Simulation summary

| Crystal | Space group | Method | K RMS displacement per axis at 298 K [angstrom] | C RMS displacement per axis at 298 K [angstrom] | O RMS displacement per axis at 298 K [angstrom] | F RMS displacement per axis at 298 K [angstrom] |
|---|---|---|---|---|---|---|
| K3(CO3)F | R-3c | DFT-r2SCAN | 0.141 | 0.122 | 0.154 | 0.124 |